Calculated properties

crystal; symmetry; case; functional; (1+/0) CTL above the VBM [eV]; (1+/0) CTL below the CBM [eV]; (0/1-) CTL above the VBM [eV]; (0/1-) CTL below the CBM [eV]
NaY(PO4)F; C2/m; Zr on Y's site; r2SCAN with HSE06 band edges; 5.39; 2.12; 6.92; 0.60